First-principles data

Task: estimate the r2SCAN result for rhombohedral Ba7Cu3Nb4O21 [No. 146] (remark: the magnetic order is undecided).
Answer: largest atomic moment 0.80 μB, magnetisation 0.02 T and lead of parallel spins over the best other order -106 meV per magnetic atom